DFT results

## cubic Mn2Cm2O7 (Fd-3m, No. 227)
HSE06 results
calculated electronic band gap: 0.82 eV

## monoclinic BiSe4Tl2Y (P2/m, No. 10)
r2SCAN+rVV10 results
cell volume per atom: 29.1 Å³ per atom

## tetragonal Al2Te3 (I41md, No. 109)
M06-SX results
photon energy at which the absorption coefficient reaches 10 μm⁻¹: 3.440 eV
reflectance at 589 nm: 22.64 %
index of refraction n for 589 nm light: 2.816
optical extinction coefficient at a wavelength of 589 nm: 0.000
index of refraction n for 193 nm light: 1.719
optical extinction coefficient at a wavelength of 193 nm: 2.461

## VPt9Zn2 (P4/mmm)
r2SCAN + spin-orbit coupling results
V orbital magnetic moment (spin quantization axis along c): 0.044 μB
local orbital moment on V for spin quantisation along the a axis: 0.066 μB